Calculated properties

DFT-r2SCAN run on AlFeB in No. 141 finished: cell volume V = 241.7 Å³, number of formula units Z = 8
DFT-r2SCAN run on Cu2ErLaSi2 in No. 164 finished: cell volume V (6 atoms) = 117.9 Å³